Computed values

Task: estimate the r²SCANh result for NaMo6Se8 (P1, no. 1).
Answer: heat of formation -0.72 eV atom⁻¹

Task: estimate the r²SCAN result for ScIn4 (I4/m, no. 87).
Answer: heat of formation -0.21 eV atom⁻¹

Task: estimate the r²SCAN+U result for CuMoO3F2 (P2_1/m, no. 11).
Answer: principal EFG component V_zz at the Cu site -17.9 ×10²¹ V/m², EFG asymmetry parameter η at the Cu site 0.14, magnitude of C_Q(Cu) 95.3 MHz, highest nuclear quadrupole resonance frequency of copper 47.8 MHz, principal EFG component V_zz at the Mo site -6.88 ×10²¹ V/m² and EFG asymmetry parameter η at the Mo site 0.74

Task: estimate the sX-LDA result for LaPtAl3 (I4mm, no. 107).
Answer: density of states within about 0.2 eV of the Fermi energy 0.407 states/eV per atom

Q: What does TM give for a (100) slab of BaGaSbF (P4/nmm, no. 129) (slab thickness = 9.6 Å)?
A: The computed direct band gap is 0.667 eV.

Q: What does HSE06+D3(BJ) give for 2H-niobium disulfide (+3% strain along [11-20], no Poisson relaxation)?
A: The min. optical phonon freq. at Γ (imag. as negative) is 43.28 1/cm.

Task: estimate the r²SCAN+rVV10 result for Ba6AgP2 (P-31m).
Answer: number of electrons per f.u. not assigned to any atom 0.43

Q: What does r²SCAN+U give for LiTlCo2F8 (Cmmm, no. 65)?
A: The E_hull is 41 meV/atom, the theoretical density is 5.35 g cm⁻³ and the heat of formation with spin-orbit effects included is -2.350 eV atom⁻¹.

Q: What does r²SCAN+rVV10 give for aluminum selenide (Al2Se3) (Imm2, no. 44) (temp. 300 K)?
A: The 50% thermal conductivity accumulation frequency at 100 nm grain size is 69 1/cm and the 90% thermal conductivity accumulation frequency at 100 nm grain size is 129 1/cm.

Q: What does HSE06 + spin-orbit coupling give for holes in Y2Be2GeO7 (P-42_1m, no. 113)?
A: The thermoelectric power at 300 K and a carrier density of 1e+18 cm⁻³ is 767 uV/K, the thermoelectric power at 300 K and a carrier density of 1e+19 cm⁻³ is 569 uV/K, the thermoelectric power at 300 K and a carrier density of 1e+20 cm⁻³ is 374 uV/K and the thermoelectric power at 300 K and a carrier density of 1e+21 cm⁻³ is 191 uV/K.

Q: What does GGA-PBEsol give for Au3BiSe4 (C2/m, no. 12) (same cell size and shape as Ag3BiSe4) (remark: without LO-TO splitting)?
A: The ω_max(Γ) is 211 1/cm.

Task: estimate the r²SCAN result for SrPtGa2Si (Imm2, no. 44).
Answer: minimum Pt–Si interatomic distance 2.47 Å, minimum Ga–Si interatomic distance 2.52 Å and minimum Sr–Ga interatomic distance 3.25 Å